Calculated properties

- tetragonal V4MnRu (space group P4/mmm, tetragonal): DFT (PBEsol) DOS near E_F (about ±0.2 eV) 0.622 states/eV per atom